Computed values

Within r²SCAN, intermetallic Ti6AgBi2 (P-62m) is found to have a total spin moment per formula unit of 0.00 μB.
Within HSE06, Nd2CN2O2 (P-3m1) (remark: other calculations of this phase find no net moment) is found to have a total spin moment per formula unit of 6.00 μB.
the calcium indium nitride Ca2InN (Cmcm) was studied in r²SCAN, where its total spin moment per formula unit equals 0.00 μB.
the titanium vanadium oxide TiVO4 (P21/c) was studied in LDA (remark: other calculations of this phase find no net moment), where its total spin moment per formula unit equals 0.99 μB.
the copper hafnium tantalum telluride CuHfTaTe5 (Cmc21) was studied in r2SCAN+rVV10, where its total spin moment per formula unit equals 0.00 μB.
Within PBEsol+SOC, intermetallic InFeIr2 (Fm-3m) (remark: another spin order may be lower) is found to have a total spin moment per formula unit of 4.22 μB.
intermetallic NaGa2Bi2 (P63/mmc) was studied in r²SCAN, where its total spin moment per formula unit equals 0.00 μB.
Eu2Co4AsP3 (Amm2) was studied in HSE06 (remark: another spin order may be lower), where its total spin moment per formula unit equals 17.91 μB.
Within r²SCAN, the yttrium germanide Y2Ge (Pnma) is found to have a total spin moment per formula unit of 1.9 μB.
the cesium silver vanadium sulfide Cs2AgVS4 (Fddd) was studied in r²SCAN, where its total spin moment per formula unit equals 0.00 μB.
Nb2Sb4O11 (P-1) was studied in r²SCAN, where its total spin moment per formula unit equals 0.00 μB.
Within r2SCAN+rVV10, the manganese scandium sulfide MnSc4S5 (I4/m) is found to have a total spin moment per formula unit of 0.00 μB.
Within r²SCAN, the silver beryllium chloride Ag2BeCl4 (Fd-3m) is found to have a total spin moment per formula unit of 0.00 μB.
Within r2SCANh, layered perovskite Ca2Nb2O7 (P21) is found to have a total spin moment per formula unit of 0.00 μB.
Within r²SCAN, intermetallic PdNi (Pm-3m) (remark: another spin order may be lower) is found to have a total spin moment per formula unit of 1.14 μB.
Within r²SCAN, the cesium lithium thorium selenide CsLiThSe3 (Cmcm) is found to have a total spin moment per formula unit of 0.00 μB.